Calculated properties

NaCaAcCl6 (P-31c)
functional: r²SCAN+rVV10
magnitude of the Cl quadrupole coupling constant: 7.52 MHz
maximum chlorine nuclear quadrupole resonance (NQR) frequency: 3.82 MHz